Within PBE, Cs2TiTe3 (Cmcm) is found to have a mass density of 4.37 g/cc, an energy relative to the most stable decomposition products of -92 meV atom⁻¹ and a cohesive energy of 3.29 eV/atom.

Within r2SCAN, Mg3Cu2Sn3 (Imm2) is found to have a mass density of 5.35 g/cc, an energy relative to the most stable decomposition products of 80 meV atom⁻¹, a cohesive energy of 2.95 eV/atom and a DOS at the Fermi level of 0.40 per eV per atom.

Li2Mo2O7 (C2/m) was studied in r2SCAN, where its mass density equals 3.68 g/cc, its energy relative to the most stable decomposition products equals 28 meV atom⁻¹ and its cohesive energy equals 5.32 eV/atom.

CrMo3N4 (Pm) was studied in r2SCAN, where its mass density equals 8.45 g/cc, its cohesive energy equals 5.47 eV/atom and its DOS at the Fermi level equals 0.25 per eV per atom.

Tl2Cu3O4 (I4/mmm) was studied in r2SCAN, where its mass density equals 7.18 g/cc, its energy relative to the most stable decomposition products equals 60 meV atom⁻¹, its cohesive energy equals 3.68 eV/atom and its DOS at the Fermi level equals 0.24 per eV per atom.

Within r²SCAN+D4, Cu2NbCl7 (P1) is found to have a mass density of 3.40 g/cc.

YCrS3 (Pnma) was studied in r2SCAN, where its mass density equals 4.13 g/cc, its energy relative to the most stable decomposition products equals 19 meV atom⁻¹ and its cohesive energy equals 5.00 eV/atom.

Within r2SCAN, Eu2H3Br (P-3m1) is found to have a mass density of 6.36 g/cc, an energy relative to the most stable decomposition products of -2 meV atom⁻¹ and a cohesive energy of 3.24 eV/atom.

Ba2Cu3O4Cl2 (I4/mmm) was studied in r2SCAN, where its mass density equals 4.66 g/cc and its cohesive energy equals 4.48 eV/atom.

Within r2SCAN, Ba2Be(PO4)2 (Pc) is found to have a mass density of 4.20 g/cc, an energy relative to the most stable decomposition products of 53 meV atom⁻¹ and a cohesive energy of 5.86 eV/atom.

Within r2SCAN, Rb2La4O7 (R3m) is found to have a mass density of 5.67 g/cc, an energy relative to the most stable decomposition products of 44 meV atom⁻¹ and a cohesive energy of 5.97 eV/atom.

Within r²SCAN+rVV10, TiBe2ZnGe2 (P4mm) is found to have a mass density of 5.61 g/cc, a cohesive energy of 3.78 eV/atom and a DOS at the Fermi level of 0.396 per eV per atom.

Within r2SCAN, alpha-BaZr(PO4)2 (C2/m) is found to have a mass density of 3.85 g/cc, an energy relative to the most stable decomposition products of -13 meV atom⁻¹ and a cohesive energy of 6.18 eV/atom.

Within r2SCAN, FeNi2Pt (P4/mmm) is found to have a mass density of 12.47 g/cc, an energy relative to the most stable decomposition products of -21 meV atom⁻¹, a cohesive energy of 5.16 eV/atom and a DOS at the Fermi level of 0.55 per eV per atom.

Within r²SCAN+rVV10, Ni2Ta6C3S6 (R-3m) is found to have a mass density of 9.69 g/cc, an energy relative to the most stable decomposition products of 42 meV atom⁻¹, a cohesive energy of 6.88 eV/atom and a DOS at the Fermi level of 0.17 per eV per atom.

Within r²SCAN+rVV10, LuAgS2 (I41md) is found to have a mass density of 6.97 g/cc, an energy relative to the most stable decomposition products of 17 meV atom⁻¹ and a cohesive energy of 4.98 eV/atom.

CoNb2O6 (cobalt niobate) (P42/mnm) was studied in r²SCAN+U, where its mass density equals 5.48 g/cc and its energy relative to the most stable decomposition products equals 24 meV atom⁻¹. Experimentally, CoNb2O6 (Pbcn) has a density of 5.56 g/cm³.

NaBrO4 (Cmcm) was studied in PBE, where its mass density equals 2.85 g/cc, its energy relative to the most stable decomposition products equals 237 meV atom⁻¹ and its cohesive energy equals 2.78 eV/atom.

B2 LaMg (Pm-3m) was studied in r²SCAN+rVV10, where its mass density equals 4.36 g/cc, its energy relative to the most stable decomposition products equals -6 meV atom⁻¹, its cohesive energy equals 3.14 eV/atom and its DOS at the Fermi level equals 1.04 per eV per atom.

BaIn2Te4 (Cccm) was studied in PBE, where its mass density equals 5.27 g/cc, its energy relative to the most stable decomposition products equals -48 meV atom⁻¹ and its cohesive energy equals 3.10 eV/atom.

Within PBE, NbRu2 (Immm) is found to have a mass density of 10.69 g/cc, an energy relative to the most stable decomposition products of 151 meV atom⁻¹, a cohesive energy of 6.83 eV/atom and a DOS at the Fermi level of 1.40 per eV per atom.

MnAlB (Cmcm) was studied in PBE, where its mass density equals 5.01 g/cc, its energy relative to the most stable decomposition products equals 70 meV atom⁻¹, its cohesive energy equals 4.85 eV/atom and its DOS at the Fermi level equals 0.44 per eV per atom.

Within r2SCAN, Th3B2C3 (P2/m) is found to have a mass density of 9.66 g/cc, an energy relative to the most stable decomposition products of 2 meV atom⁻¹, a cohesive energy of 7.17 eV/atom and a DOS at the Fermi level of 0.30 per eV per atom. When Th3B2C3 (P2/m) is measured, the density is 9.94 g/cm³ (from unit cell).

Within r²SCAN+rVV10, ordered Cs0.5Rb0.5Br2.5Cl0.5 (Pmn21) (non-spin-polarized) is found to have a mass density of 3.90 g/cc and a cohesive energy of 2.44 eV/atom.

Within optB86b-vdW, SiHF3 (trifluorosilane) (Cmm2) is found to have a mass density of 1.86 g/cc.

KSbO3 (potassium metaantimonate) (R-3) was studied in r2SCAN, where its mass density equals 4.51 g/cc, its energy relative to the most stable decomposition products equals 6 meV atom⁻¹ and its cohesive energy equals 4.16 eV/atom.

ThOSe (thorium oxyselenide) (P4/nmm) was studied in r2SCAN, where its mass density equals 9.42 g/cc, its energy relative to the most stable decomposition products equals -117 meV atom⁻¹ and its cohesive energy equals 6.99 eV/atom. Measurements on it find a density of 9.61 g/cm³ (PbFCl type, directly measured density).

H5As3O10 (triarsenic acid) (P1) was studied in r2SCAN, where its mass density equals 2.90 g/cc, its energy relative to the most stable decomposition products equals 27 meV atom⁻¹ and its cohesive energy equals 3.84 eV/atom.

CsCaI3 (cesium calcium iodide) (P63/mmc) was studied in r²SCAN+rVV10, where its mass density equals 4.10 g/cc, its energy relative to the most stable decomposition products equals 25 meV atom⁻¹ and its cohesive energy equals 3.30 eV/atom. Measurements on CsCaI3 (Pnma) find a density of 4.1 g/cm³ (single crystal).

TlSr2VO6 (P21/c) was studied in r2SCAN, where its mass density equals 6.67 g/cc, its energy relative to the most stable decomposition products equals 151 meV atom⁻¹ and its cohesive energy equals 5.14 eV/atom.

Hf4ZrSn2Sb2 (Cmcm) was studied in r²SCAN+rVV10, where its mass density equals 11.04 g/cc, its energy relative to the most stable decomposition products equals 15 meV atom⁻¹, its cohesive energy equals 5.61 eV/atom and its DOS at the Fermi level equals 0.32 per eV per atom.

Within r2SCAN, zircon-type thorium germanate is found to have a mass density of 7.07 g/cc, an energy relative to the most stable decomposition products of -4 meV atom⁻¹ and a cohesive energy of 6.51 eV/atom. When it is measured, the density is 7.16 g/cm³ (zircon (β), X-ray density).